Calculated properties

Q: What does DFT (r2SCAN) give for V₃Zr₂ScN₃ (space group P4/nmm, no. 129)?
A: The cell volume is 227.9 Å³ and the number of formula units Z is 2.